Y5Sn [Cmmm] by r²SCAN -> C11 69.6 GPa, C12 31.9 GPa, C13 34.3 GPa, C22 75.3 GPa, C23 30.1 GPa, C33 68.4 GPa
GdCuAl3 [I4mm] by r²SCAN -> C11 160 GPa, C12 45.0 GPa, C13 71.8 GPa, C33 134 GPa, C44 66.0 GPa, C66 66.8 GPa
ZrAgAu6 [C2/m] by r²SCAN -> C11 197 GPa, C12 137 GPa, C13 106 GPa, C22 175 GPa, C23 124 GPa, C33 206 GPa
Cs2Li2GeO4 [P-1] by r²SCAN -> C44 22.6 GPa, C55 21.6 GPa, C66 21.4 GPa, C14 -1.8 GPa, C15 4.6 GPa, C16 -1.3 GPa